We ran r²SCAN+U on FeZrBr6 [C2/c] and found that its cell volume V (32 atoms) is 1015 Å³.
We ran DFT-r2SCAN on KBaI3 [Cmcm] and found that its volume of the conventional unit cell is 967.3 Å³ and its number of formula units Z is 4.
When Ti3Mn3InBi [Amm2] is calculated with DFT-PBEsol (remark: doubtful), the unit cell volume is 255.7 Å³, the number of formula units Z is 2 and the volume per atom is 15.98 Å³.
We ran PET-OMat-S (machine-learned potential) on InGaZnO4 (indium gallium zinc oxide) [R3m] and found that its unit cell volume (hexagonal axes, Z = 3) is 255.7 Å³ and its volume per atom is 12.18 Å³.
When Fe3Ni2 [R-3m] is calculated with DFT-r2SCAN, the volume of the conventional unit cell (hexagonal axes, 15 atoms) is 171.2 Å³ and the volume per atom is 11.41 Å³.
We ran DFT-r2SCAN on Sr2Bi2Cu2S4TeSe [Amm2] and found that its conventional cell volume is 608.9 Å³, its number of formula units Z is 2 and its volume per atom is 25.37 Å³.
When ZnCoFe4O8 [F-43m] is calculated with r²SCAN+U, the unit-cell volume is 604.2 Å³ and the number of formula units Z is 4.
We ran DFT-r2SCAN on YNiC2 [Amm2] and found that its volume of the conventional unit cell (Z = 2) is 96.88 Å³.
When ScBiO4 [Cmmm] is calculated with DFT-r2SCAN, the volume of the conventional unit cell (Z = 2) is 154.6 Å³.
When YNb4TcRu4 [R-3m] is calculated with DFT-r2SCAN, the unit cell volume (hexagonal axes, 30 atoms) is 495.3 Å³.
We ran AM05 on Ca2RhPt3 [R-3m] and found that its unit cell volume (hexagonal axes, 18 atoms) is 322.8 Å³ and its volume per atom is 17.93 Å³.
When Zr6Sn2Ge [P-62m] is calculated with DFT-PBEsol, the cell volume is 193.1 Å³ and the number of formula units Z is 1.
We ran DFT-r2SCAN on ScGaN2 [Cm] and found that its unit cell volume is 199.9 Å³, its number of atoms in the cell is 16 and its volume per atom is 12.49 Å³.
When BaSr2PbF8 [I4/mmm] is calculated with r²SCAN0, the cell volume (24 atoms) is 411.4 Å³ and the volume per atom is 17.14 Å³.
When V5InC2 [Immm] is calculated with DFT-PBEsol, the cell volume V (Z = 2) is 188.5 Å³.
We ran PBE+D3(BJ) on NbSeTe [P3m1] and found that its unit cell volume (Z = 4) is 278.3 Å³.
When Ru2CuAl4 [R-3m] is calculated with GAM, the unit cell volume (hexagonal axes) is 292.1 Å³ and the number of formula units Z is 3.
We ran DFT-r2SCAN on GaTi4N3 [P63/mmc] and found that its unit cell volume is 178.6 Å³, its number of atoms in the cell is 16 and its volume per atom is 11.16 Å³.
We ran DFT-PBEsol on CaYSe2 [R-3m] and found that its cell volume (hexagonal axes) is 286.5 Å³ and its number of formula units Z is 3.
We ran SCAN+rVV10 on In2AlNAs2 [I-4m2] and found that its cell volume V is 258.3 Å³, its number of atoms in the cell is 12 and its volume per atom is 21.53 Å³.
We ran DFT-r2SCAN on Co2NiGa3 [P4/mmm] and found that its volume of the unit cell is 69.98 Å³ and its number of atoms in the cell is 6.
We ran DFT-r2SCAN on Ag6AsPS8 [Pm] and found that its cell volume V is 352.8 Å³ and its number of formula units Z is 1.
We ran r²SCANh on Cu16InB15Se32 [I-4] and found that its unit cell volume is 2214 Å³ and its number of atoms in the cell is 128.
When Pt4Cu3AgBi8 [P-3m1] is calculated with DFT-r2SCAN, the cell volume is 366.4 Å³ and the number of atoms in the cell is 16.
When Be4PoTe3 [Pmn21] is calculated with HSE06+D3, the volume of the conventional unit cell (Z = 2) is 348.5 Å³.
We ran r²SCAN+rVV10 on SrTi4Zn [P-3m1] and found that its cell volume V is 557.0 Å³ and its number of atoms in the cell is 24.
When cubic CaSiO3 perovskite [Pm-3m] is calculated with DFT-r2SCAN, the volume of the unit cell is 45.70 Å³, the number of atoms in the cell is 5 and the volume per atom is 9.140 Å³.
When Ca3Zn2Ge4 [C2/m] is calculated with PET-OMAD-S (machine-learned potential), the unit-cell volume is 370.9 Å³, the number of atoms in the cell is 18 and the volume per atom is 20.60 Å³.
We ran revPBE on AlNbO4 (aluminum orthoniobate) [P-4m2] and found that its volume of the unit cell is 61.46 Å³ and its number of atoms in the cell is 6.
When NiAs2O [P21/m] is calculated with DFT-r2SCAN, the cell volume V is 149.0 Å³, the number of formula units Z is 2 and the volume per atom is 18.62 Å³.
When SnSiO4 [Cmmm] is calculated with SCAN, the unit cell volume is 118.0 Å³ and the number of formula units Z is 2.
When ScV2Ge [I41/amd] is calculated with DFT-r2SCAN, the cell volume V (32 atoms) is 521.9 Å³.